Computed values

Ag3ZnCl6 (space group Cmc2_1, no. 36) was studied in r2SCAN meta-GGA, where its computed bandgap equals 0.33 eV. Within HSE06 hybrid DFT, BaSiO3 (space group P-1, no. 2) is found to have a computed Eg^dir of 5.94 eV. Sr2TeI2 (space group R-3m, no. 166) was studied in SevenNet-0+D3(BJ) (machine-learned potential), where its GH equals 8.51 GPa, its isotropic Young's modulus in the Voigt–Reuss–Hill (VRH) scheme equals 22.09 GPa, its elastic tensor component C11 equals 37.50 GPa, its elastic tensor component C12 equals 13.28 GPa, its elastic tensor component C13 equals 11.53 GPa and its elastic tensor component C33 equals 22.21 GPa. Within r2SCAN meta-GGA, ScHf2As3 (space group C2/m, no. 12) is found to have a mean interband ε″ (800–2500 nm) of 18. Within r²SCAN+rVV10, Be4As2Te (space group P4_2/nmc, no. 137) is found to have an E_f of -0.23 eV atom⁻¹. YbCu4Al8 (space group I4/mmm) was studied in r2SCAN meta-GGA, where its cell volume per atom equals 14.9 Å³ per atom. an InTe(111)/Sb(0001) junction was studied in r²SCAN+rVV10, where its interfacial work of separation equals 0.774 J/m², its minimum interfacial distance equals 3.18 Å and its contact potential difference V_CPD equals -0.185 eV. GaSiSe (space group R-3m, no. 166) was studied in r²SCAN+rVV10, where its n(Ga 4s) per atom summed over filled states equals 1.1, its normalized first moment of the occupied Ga 4s projected density of states about the VBM equals -7.21 eV, its n(Ga 4p) per atom summed over filled states equals 1.8, its n(Si 3p) per atom summed over filled states equals 2.9, its normalized first moment of the occupied Si 3p projected density of states about the VBM equals -3.60 eV and its n(Se 4p) per atom summed over filled states equals 4.4. NaMgPuCl6 (space group P-31c) was studied in HSE06 hybrid DFT, where its computed Eg^dir equals 3.67 eV. Within r²SCAN+rVV10, Pd(111) on Sr-ended SrHfO3(101) (orthorhombic perovskite structure) (remark: this method failed a lab check: a work of adhesion's change between two substrates) is found to have an interfacial work of separation of 1.14 J/m², a W_adh (upper limit 2 × metal surface energy) of 1.14 J/m² and a contact angle of 113 deg. Within BLYP, PtRh (space group R-3m, no. 166) is found to have a computed bandgap of 0.00 eV. Within GW (G0W0@r²SCAN), carlfriesite (CaTe3O8) is found to have a computed bandgap of 4.29 eV.